Simulation summary

crystal & symmetry & method & −ΔE$_{rxn}$ for N$_2$ uptake [eV per molecule] & gravimetric N$_2$ uptake in the first step [%] \\
\hline
TaCo$_3$ & R$\bar{3}$m & r²SCAN & 5.02 & 1.0 \\